Compound & Space group & Theory & Result \\
\hline
Sr2CaBiO6 & C2/m & r2SCAN meta-GGA & unit cell volume 305.6 Å³; number of formula units Z 2 \\
YbAuAs & P63/mmc & r2SCAN meta-GGA & unit cell volume (6 atoms) 130.1 Å³; volume per atom 21.69 Å³ \\
Co2Ni3Cu2Al7 & Amm2 & MACE-MPA-0 (machine-learned potential) & unit cell volume (28 atoms) 339.7 Å³; volume per atom 12.13 Å³ \\
CaNb2O6 & Pbcn & revTPSS & unit cell volume (36 atoms) 455.0 Å³ \\
CoRu & P-3m1 & DFT (PBEsol) & unit cell volume (Z = 6) 145.0 Å³ \\
Zn2Mn2AsSb & P4mm & PET-OMat-S (machine-learned potential) & unit cell volume (6 atoms) 100.5 Å³ \\
Ca2SnTe3 & P-3m1 & r2SCAN meta-GGA & unit cell volume 197.2 Å³; number of formula units Z 1; volume per atom 32.86 Å³ \\
Y2Pt2Ge & C2/c & r2SCAN meta-GGA & unit cell volume 405.8 Å³; number of atoms in the cell 20; volume per atom 20.29 Å³ \\